tetragonal BaIr2Ge2 in I4/mmm by DFT-r2SCAN → unit-cell volume 214.0 Å³, number of atoms in the cell 10
TaVC2 in R-3m by PET-OMat-S (machine-learned potential) → unit-cell volume (hexagonal axes) 122.2 Å³, number of formula units Z 3
RbLi5Mg3V4Si16O48 in P-1 by DFT-r2SCAN → unit-cell volume (Z = 1) 967.9 Å³
orthorhombic Sn2HfSiO8 in Cmm2 by DFT-PBE → unit-cell volume (24 atoms) 275.0 Å³